## CuAu$_{4}$Be (P4/mmm, #123)
r2SCAN meta-GGA results
unit cell volume (6 atoms): 89.64 Å³

## CsMnOsO$_{6}$ (P312, #149)
r2SCAN meta-GGA results
conventional cell volume (9 atoms): 149.5 Å³

## Cr$_{2}$Ga$_{2}$GeO$_{8}$ (C2/m, #12)
PBE+U results
conventional cell volume: 303.9 Å³
number of atoms in the cell: 26
volume per atom: 11.69 Å³

## Ca$_{2}$ScTaO$_{6}$ (Fm$\bar{3}$m, #225)
r2SCAN meta-GGA results
unit cell volume (Z = 4): 516.4 Å³

## CsAgTe (Cmcm, #63)
r²SCAN+rVV10 results
cell volume V: 490.0 Å³
number of atoms in the cell: 12
volume per atom: 40.83 Å³

## Mg$_{2}$Y$_{3}$Sc (P4/mmm, #123)
r2SCAN meta-GGA results
cell volume (6 atoms): 169.7 Å³

## Pb3HgBr6 (P21/m)
r²SCAN+rVV10 results
conventional cell volume (20 atoms): 652.4 Å³

## Sb$_{3}$Al$_{2}$AsN$_{2}$P$_{2}$ (Cm, #8)
PET-OMAD-S (machine-learned potential) results
unit cell volume (20 atoms): 416.7 Å³